DFT results

Q: What does TASK give for orthorhombic ZnSnO₂ (Pca2₁)?
A: The calculated TASK band gap indirectness (E_dir − Eg) is 0.02 eV.

Q: What does TASK give for triclinic Li₄Al₂₀O₃₁ (P1)?
A: The calculated TASK band gap indirectness (E_dir − Eg) is 0.02 eV.

Q: What does TASK give for BeCN2 (Amm2)?
A: The calculated TASK band gap indirectness (E_dir − Eg) is 0.83 eV.

Q: What does TASK give for monoclinic NaAs (P2₁/c)?
A: The calculated TASK band gap indirectness (E_dir − Eg) is 0.03 eV.